DFT results

CsLaCuF$_{6}$ (space group Imma)
functional: r²SCAN+U
net moment: 0.00 μB/formula unit

SrAg2TiS4 (space group I-42m)
functional: r²SCAN
magnetic moment per formula unit: 0.00 μB